Simulation summary

Within PBE+D3, C [Fd-3m, #227] is found to have a unit cell volume of 45.38 Å³, a number of atoms in the cell of 8 and a volume per atom of 5.673 Å³.
Within HSEsol, Cd3 Te4 Zn1 [P-43m, #215] is found to have a unit cell volume of 259.2 Å³ and a number of formula units Z of 1.
Cu1 Mg1 O7 P2 [P-1, #2] was studied in r2SCAN+U, where its volume of the unit cell equals 235.6 Å³ and its number of atoms in the cell equals 22.
Ba3 Cd1 Sb4 Zn1 [Cm, #8] was studied in HSE06, where its unit-cell volume (18 atoms) equals 620.6 Å³.